[r2SCAN+U] V₂MgK₃F₉ (P3̄m1): energy of formation = -3.25 eV/atom
[DFT-r2SCAN] diamond cubic Si (Fd-3m), Au on Si's site next to In on Si's site: transition level above valence band (+1/0) = 0.11 eV, transition level above valence band (0/-1) = 0.49 eV, transition level above valence band (-1/-2) = 0.88 eV
[DFT-r2SCAN] Mn6FeGaN2 (Fm-3m): volume = 12.1 Å³/atom
[r2SCAN+rVV10] Cs3Rb2KI6 (C2/m): energy above hull = 25 meV/atom, cohesive energy = 2.86 eV/atom, density = 3.69 g/cm³, formation energy with spin-orbit coupling = -1.715 eV/atom
[DFT-r2SCAN] Ti6Sn2S (P-62m): unscreened plasma energy of free electrons = 2.46 eV, least unscreened plasma energy over polarisations = 1.66 eV, lowest plasmon = 18.16 eV, plasmonic quality −ε1/ε2 at 633 nm = 0.19, sunlight absorbed by an opaque piece = 43 %, daylight through a 10 nm film = 26 %
[HISS] PtAcI, neutral V_{Pt} in a sheet, calculated in a cell of 24 atoms: calculated widest gap near the Fermi level = 0.212 eV, calculated gap between filled and empty levels = 0.212 eV
[r2SCAN+U] WMn₂Ca₃O₉ (P2₁/c): nearest neighbours (Mn–O) = 1.89 Å, nearest neighbours (W–O) = 1.90 Å, nearest neighbours (Ca–O) = 2.29 Å
[r2SCAN+rVV10] HgAg₂GeTe₂Se₂ (C2): volume = 28.3 Å³/atom
[r2SCAN+U+rVV10] VPbK₂Cl₆ (P1̄): energy of formation = -1.77 eV/atom
[r2SCAN with HSE06 band edges] Sc₂Se₃ (Fddd), Co_{Sc}, 16g position, fractional coordinates 0.12, 0.12, 0.04, growth environment where the defect forms most readily: formation energy with Fermi level in mid gap = 0.89 eV
[r2SCAN with HSE06 band edges] Y₂C₃O₉ (I2₁3), Cl_{O}, crystallographic site 12b, atomic coordinates (0.48, 0, 0.25) (remark: further charges may be stable): emission width at 300 K (hole capture at charge 0) = 1.11 eV
[r2SCAN+U] CoSn₂V₃P₆O₂₄ (P1): mean electron mass = 37.00 m_e
[DFT-r2SCAN] AlGa₆Y₂ (P3̄m1): states at the Fermi level = 0.29 per eV per atom
[r2SCAN+rVV10] C16H15CdClN2O2S (P-1): elastic constant (C44) = 5.7 GPa, elastic constant (C55) = 6.1 GPa, elastic constant (C66) = 9.2 GPa, elastic constant (C14) = -0.5 GPa, elastic constant (C15) = 2.0 GPa, elastic constant (C16) = -3.9 GPa
[DFT-r2SCAN] TaW7 (P4/mmm): mean on site force constant (Ta) = 321 N/m, mean on site force constant (W) = 305 N/m
[PET-OMAD-S (machine-learned potential)] GaZn₂Rh₆Hf₃ (Immm) (remark: without LO-TO splitting): top optical phonon = 201 cm-1
[DFT-PBEsol] IrNi3Ge2 (P3m1): calculated band gap = 0.00 eV
[r2SCAN+rVV10] amorphous Zn₀.₄₇Si₀.₂₁Sn₀.₁₇W₀.₁₅O₁.₆₈ (remark: a learned potential made the glass): density = 5.459 g/cm³, Young's modulus = 84.063 GPa, mean coordination of the cations = 4.673, mean bond length = 1.920 Å, formation energy = -2.095 eV/atom
[DFT-HSE06] Bi₂SmO₄Cl (P4/mmm), n-type conduction: highest power factor over relaxation time (300 K) = 2.4 ×10¹⁰ W/(m K² s), highest power factor over relaxation time (600 K) = 6.7 ×10¹⁰ W/(m K² s), highest power factor over relaxation time (900 K) = 12 ×10¹⁰ W/(m K² s)
[r2SCAN+rVV10] Y₃Te₄ (C2/m): plasma frequency = 3.11 eV, rms Fermi velocity = 6.28 ×10⁵ m/s, resistivity times mean free path = 33.0 ×10⁻¹⁶ Ω m², lowest plasma frequency = 2.77 eV, highest plasma frequency = 3.43 eV, resistivity times mean free path along best axis = 27.1 ×10⁻¹⁶ Ω m²
[DFT (LDA)] Ga2TeSe (R3m), +3% biaxial strain in the (0001) plane: volume = 26.9 Å³/atom
[r2SCAN+rVV10] La4SnAsS2 (P2/m): colour CIELAB (L*) = 62, colour CIELAB (a*) = 2, colour CIELAB (b*) = -3, colour CIELAB (C*) = 4
[r2SCAN+rVV10] C₁₆H₁₄N₂OS₂ (C2): electron mass (at 6° from the normal to the ab plane) = 5.4 m_e, electron mass (at 6° from a) = 22 m_e, electron mass (along b) = 42 m_e
[r2SCAN with HSE06 band edges] Zn₂SiO₄ phase II, Oᵢ (remark: further charges may be stable): emission width at 300 K (hole capture at charge -2) = 0.57 eV